Q: What does DFT (r2SCAN) give for V2MnRh9 (P4/mmm)?
A: The energy above hull is 0.0 meV/atom, the cohesive energy is 5.49 eV/atom, the states at Fermi level is 0.75 per eV per atom, the unenhanced Sommerfeld coefficient is 21.4 mJ/(mol K²) and the density is 11.06 g/cm³.

Task: estimate the DFT (r2SCAN) result for Li2ZnGeSe4 (Pc).
Answer: isochoric heat capacity (50 K) 60.0 J/(mol K), isochoric heat capacity (100 K) 113.6 J/(mol K), isochoric heat capacity (200 K) 165.6 J/(mol K), isochoric heat capacity (298 K) 182.4 J/(mol K), isochoric heat capacity (600 K) 195.2 J/(mol K) and isochoric heat capacity (1000 K) 197.6 J/(mol K)

Q: What does DFT (r2SCAN) give for rhombohedral Mg2Co3Ge (R-3m)?
A: The energy above hull is 53 meV/atom, the cohesive energy is 3.70 eV/atom, the states at Fermi level is 0.52 per eV per atom, the unenhanced Sommerfeld coefficient is 7.32 mJ/(mol K²) and the density is 5.97 g/cm³.

Q: What does DFT (PBEsol) give for orthorhombic W2Cu (Fmmm)?
A: The lowest optical phonon at the zone centre (negative if imaginary) is 76.89 cm⁻¹, the mean linear thermal expansion coefficient at 300 K is 7.349 10⁻⁶/K, the mean Grüneisen parameter at 300 K is 2.033, the heat capacity at constant pressure at 300 K is 73.65 J/(mol K) and the entropy at 298.15 K is 105.72 J/(mol K).

Q: What does PET-OMAD, anharmonic (SCPH), at 300 K, on a structure that the potential relaxed and DFT didn't give for orthorhombic Ti4N3 (Cmmm) (temperature: 300)?
A: The volume at 300 K by SCPH in a learned potential is 10.59 Å³ per atom and the vibrational entropy at 300 K by SCPH in a learned potential is 105.0 J/(mol K).

Task: estimate the PBEsol+DMFT result for rhombohedral Co3Sn2AgIn2 (R3m).
Answer: electronic heat capacity coefficient γ 30.840 mJ/(mol K²)

Task: estimate the PBEsol+DMFT result for tetragonal ordered W1.5Mo0.5Cr (P4/mmm).
Answer: electronic heat capacity coefficient γ 4.242 mJ/(mol K²)

Task: estimate the r2SCAN+rVV10 result for monoclinic MnCrS4 (P2/m).
Answer: energy above hull 71 meV/atom, cohesive energy 4.03 eV/atom, states at Fermi level 0.35 per eV per atom, unenhanced Sommerfeld coefficient 4.98 mJ/(mol K²) and density 3.58 g/cm³